First-principles data

Task: estimate the PBE result for hexagonal Co₃LuSi₂ (P6/mmm, hexagonal).
Answer: unit-cell volume 79.98 Å³ and number of formula units Z 1

Q: What does r²SCAN give for Mg2Cd2SSeTe2 (Pmm2)?
A: The unit cell volume is 238.4 Å³ and the number of formula units Z is 1.

Q: What does AM05 give for trigonal MgS₂Zn (P3m1, trigonal)?
A: The unit cell volume (4 atoms) is 83.89 Å³.

Q: What does PBEsol give for rhombohedral Cd₄MgTe₅ (R3m, rhombohedral)?
A: The unit cell volume (hexagonal axes) is 1022 Å³ and the number of atoms in the cell is 30.

Q: What does LDA give for rhombohedral As₂B₅P₃ (R3m, rhombohedral)?
A: The conventional cell volume (hexagonal axes, Z = 3) is 362.1 Å³.

Q: What does PET-MAD-S 1.6 (machine-learned potential) give for RbCdAs (P4/nmm)?
A: The volume of the unit cell (Z = 2) is 177.7 Å³ and the volume per atom is 29.62 Å³.

Q: What does PBEsol give for KLiMg3O4 (Cm)?
A: The unit-cell volume is 221.7 Å³ and the number of formula units Z is 2.

Q: What does r2SCAN+SOC give for monoclinic AlGaS₈W₂ (Cm, monoclinic)?
A: The cell volume is 459.9 Å³, the number of formula units Z is 2 and the volume per atom is 19.16 Å³.